PBE+U predicts that Rb4CdCo3F12 (P1) has an a of 6.150 angstrom, a b lattice parameter of 6.160 angstrom and a unit-cell edge length c of 10.72 angstrom.